Simulation summary

Calculations on CoCuW [Imm2] with vdW-DF3-opt2 yield a unit cell volume of 74.30 Å³, a number of formula units Z of 2 and a volume per atom of 12.38 Å³. Calculations on Co2TiGa [Fm-3m] with BLYP yield a unit cell volume of 206.6 Å³ and a number of formula units Z of 4. Calculations on CdMg$_{2}$Se$_{4}$Zn [I$\bar{4}$2m] with PBEsol yield a unit cell volume (16 atoms) of 409.5 Å³ and a volume per atom of 25.59 Å³. Calculations on Ga$_{3}$InS$_{4}$ [P3m1] with r²SCAN+D3(BJ) yield a unit cell volume of 361.3 Å³ and a number of atoms in the cell of 16. With rev-vdW-DF2, we obtain for gold monosulfide [P6$_{3}$/mmc] a unit cell volume of 75.47 Å³ and a number of atoms in the cell of 4. Calculations on quadruple perovskite CaCu$_{3}$Fe$_{4}$O$_{12}$ [Im$\bar{3}$] with r2SCAN yield a unit cell volume of 378.8 Å³ and a number of atoms in the cell of 40. With r2SCAN, we obtain for CdGeLi$_{2}$O$_{4}$ [I$\bar{4}$2m] a unit cell volume of 183.2 Å³ and a number of atoms in the cell of 16. With r2SCAN, we obtain for Al$_{2}$BiCa$_{5}$ [I4/mcm] a unit cell volume of 1004 Å³ and a number of atoms in the cell of 32. With PBE, we obtain for Ti2CN [R-3m] a unit cell volume (hexagonal axes) of 118.4 Å³, a number of atoms in the cell of 12 and a volume per atom of 9.867 Å³. With r2SCAN, we obtain for CsGeO6I [P312] a unit cell volume of 151.2 Å³ and a number of formula units Z of 1. Calculations on AsB$_{4}$P$_{3}$ [Cm] with PBEsol yield a unit cell volume (16 atoms) of 192.7 Å³. Calculations on Ba$_{4}$Bi$_{2}$O [I4mm] with r²SCAN+rVV10 yield a unit cell volume (14 atoms) of 519.1 Å³. With PET-MAD-S 1.6 (machine-learned potential), we obtain for RbKSb2F8 [#5] a unit cell volume of 444.9 Å³ and a number of atoms in the cell of 24. Calculations on As$_{5}$Ga$_{3}$In$_{2}$ [Cm] with r2SCAN yield a unit cell volume of 498.7 Å³ and a number of atoms in the cell of 20. With Vashishta (force field), we obtain for high cristobalite (silica) a unit cell volume of 414.0 Å³ and a number of atoms in the cell of 24. Calculations on Br$_{2}$NbSe [C2] with MACE-MPA-0+D3(BJ) (machine-learned potential) (remark: doubtful: it relaxed to a cell whose proportions differ from the given one's by over 8%) yield a unit cell volume of 423.6 Å³ and a number of formula units Z of 4. Calculations on Ni6Rh3Sb7Te5 [P31m] with r2SCAN yield a unit cell volume of 429.7 Å³ and a number of atoms in the cell of 21. Calculations on In$_{2}$Se$_{4}$SrU [P2/m] with r²SCAN+rVV10 yield a unit cell volume of 239.9 Å³ and a number of atoms in the cell of 8. With rVV10, we obtain for C$_{4}$H$_{12}$Al$_{2}$B$_{12}$Cl$_{12}$ [P2$_{1}$/c] a unit cell volume (Z = 2) of 1262 Å³ and a volume per atom of 15.03 Å³. Calculations on beta-silicon nitride with MACE-MPA-0 (machine-learned potential) yield a unit cell volume (14 atoms) of 148.2 Å³ and a volume per atom of 10.58 Å³. Calculations on F$_{6}$H$_{6}$O$_{2}$U [C2/m] with r²SCAN+rVV10 yield a unit cell volume (Z = 2) of 336.9 Å³. With PBEsol, we obtain for Na$_{2}$O$_{2}$Pt [P$\bar{3}$m1] a unit cell volume (5 atoms) of 80.76 Å³. With HSE06, we obtain for IrSbTe [P2$_{1}$3] a unit cell volume (12 atoms) of 263.0 Å³. Calculations on Al$_{4}$Cu$_{2}$Ni$_{3}$Pt [P3m1] with PW91 yield a unit cell volume of 141.5 Å³ and a number of formula units Z of 1. Calculations on ThBi2 [P4/nmm] with r²SCAN+rVV10 yield a unit cell volume (6 atoms) of 190.4 Å³. With HSE06+D3, we obtain for thallium(I) sulfide [P$\bar{3}$m1] a unit cell volume (3 atoms) of 86.85 Å³. With WC, we obtain for MoRu [R$\bar{3}$m] a unit cell volume (hexagonal axes, 6 atoms) of 87.07 Å³. Calculations on Cu$_{2}$KS$_{4}$ [P$\bar{4}$m2] with r2SCAN yield a unit cell volume of 175.7 Å³, a number of formula units Z of 1 and a volume per atom of 25.10 Å³. Calculations on indium(III) telluride [Imm2] with r²SCAN+rVV10 yield a unit cell volume of 360.3 Å³ and a number of formula units Z of 2. With r2SCAN, we obtain for tin diselenide [Fd$\bar{3}$m] a unit cell volume of 1308 Å³ and a number of formula units Z of 16. Calculations on AsBi$_{4}$ClTe$_{4}$ [C2/m] with PBE+D3(BJ) yield a unit cell volume (Z = 2) of 629.4 Å³ and a volume per atom of 31.47 Å³. Calculations on Pt$_{3}$W [P4/mmm] with optB88-vdW yield a unit cell volume (Z = 1) of 62.75 Å³.